- YRh₄Ge₂ (space group Pnma, No. 62), (410) face: r²SCAN (remark: on (410), next to Rh) barrier to splitting adsorbed H2 in r2SCAN 0.00 eV, energy of H2's fragments side by side in r2SCAN -0.87 eV, transition-state energy for splitting H2 in r2SCAN -0.47 eV